PBE+D3 predicts that the indium aluminum phosphide InAlP2 [P3m1] has a volume of the unit cell of 184.9 Å³, a number of atoms in the cell of 8 and a volume per atom of 23.11 Å³. SevenNet-l3i5 (machine-learned potential) predicts that intermetallic Pd2NiSn [P4/mmm] has a volume of the unit cell (Z = 1) of 62.20 Å³. r2SCAN+D3(BJ)-ATM gives SrCaAlNbO6 [F-43m] a volume of the unit cell of 458.9 Å³ and a number of atoms in the cell of 40. r2SCAN+rVV10 predicts that CaThB2N4 [R32] has a volume of the unit cell (hexagonal axes) of 850.3 Å³, a number of atoms in the cell of 72 and a volume per atom of 11.81 Å³. PBEsol predicts that the hafnium platinum nickel silicide Hf2PtNiSi4 [Pm] has a volume of the unit cell (8 atoms) of 117.2 Å³. HSE06 predicts that orthorhombic yttrium indium oxide has a volume of the unit cell (Z = 4) of 257.6 Å³. r2SCAN gives intermetallic TiZnAl [Imma] a volume of the unit cell (Z = 4) of 182.6 Å³ and a volume per atom of 15.22 Å³. MACE-MPA-0 (machine-learned potential) predicts that the barium strontium sulfide Ba3Sr5S8 [Amm2] has a volume of the unit cell of 962.1 Å³, a number of atoms in the cell of 32 and a volume per atom of 30.07 Å³. r2SCAN-L predicts that intermetallic V3Al [P4/mmm] has a volume of the unit cell (4 atoms) of 55.09 Å³. PBEsol gives intermetallic Pt4Ag2InGa [P4/mmm] a volume of the unit cell of 252.1 Å³, a number of formula units Z of 2 and a volume per atom of 15.75 Å³. AM05 predicts that Ta2O5 [C2/m] (remark: doubtful: a label or description may not fit the structure that was computed) has a volume of the unit cell of 252.3 Å³ and a number of atoms in the cell of 14. HSE06+D3(BJ) gives TaVS4 [C2/m] a volume of the unit cell (24 atoms) of 420.1 Å³ and a volume per atom of 17.50 Å³. r2SCAN gives Mg3TiNi8Ga3Ge [Pm-3m] a volume of the unit cell of 200.0 Å³ and a number of atoms in the cell of 16. PET-OMat-S+D3(BJ) (machine-learned potential) predicts that calcium hydride iodide [P4/nmm] has a volume of the unit cell (6 atoms) of 135.2 Å³ and a volume per atom of 22.54 Å³. r2SCAN+D4 predicts that As2O3 [Fdd2] has a volume of the unit cell (40 atoms) of 711.6 Å³ and a volume per atom of 17.79 Å³. HSE06 predicts that intermetallic MnPt5 [C2/m] (remark: not the ground state; doubtful) has a volume of the unit cell (Z = 2) of 182.5 Å³. PBEsol predicts that HfSbTe [Immm] has a volume of the unit cell (Z = 4) of 293.7 Å³ and a volume per atom of 24.47 Å³. PBEsol gives Pb2SnSTe2 [P3m1] a volume of the unit cell of 179.1 Å³ and a number of formula units Z of 1. r2SCAN predicts that GeSn3Te3Se [Amm2] has a volume of the unit cell (16 atoms) of 490.8 Å³. HISS predicts that Ba2CaB2Se4S2 [P-1] has a volume of the unit cell of 289.1 Å³ and a number of atoms in the cell of 11. r2SCAN gives CsKTeSe [P3m1] a volume of the unit cell of 179.4 Å³ and a number of formula units Z of 1. r2SCAN+rVV10 predicts that C6H4N4O3Zn [P2_1/c] has a volume of the unit cell of 741.6 Å³ and a number of formula units Z of 4. r2SCAN+rVV10 gives the manganese aluminum telluride MnAl2Te4 [I-42m] a volume of the unit cell (14 atoms) of 437.4 Å³ and a volume per atom of 31.24 Å³. r2SCAN+rVV10 gives Ta15VW16O87Se [R3m] a volume of the unit cell (hexagonal axes) of 5551 Å³ and a number of formula units Z of 3.